Computed values

Calculations on Mg3Cs2Te4 in Ibam (gap: G0W0, wavelength: 589, thickness: 500) with G0W0@r²SCAN yield a theoretical band gap by G0W0 to which the spectrum is moved of 4.28 eV.